Crystal, Symmetry, Method, Result
Sr2SnSb4, P-4m2, r2SCAN+rVV10, EFG tensor eigenvalue Vzz for Sr -2.16 ×10²¹ V/m²; Sr quadrupolar asymmetry parameter ηQ 0.22; Sr quadrupolar coupling magnitude 15.9 MHz; highest NQR transition frequency for Sr 2.64 MHz; EFG tensor eigenvalue Vzz for Sn 0.18 ×10²¹ V/m²; Sn quadrupolar asymmetry parameter ηQ 0.00
Sc3PdGaAl2Ge2, Amm2, r²SCAN, EFG tensor eigenvalue Vzz for Ge -7.68 ×10²¹ V/m²; Ge quadrupolar asymmetry parameter ηQ 0.47; Ge quadrupolar coupling magnitude 36.4 MHz; highest NQR transition frequency for Ge 5.96 MHz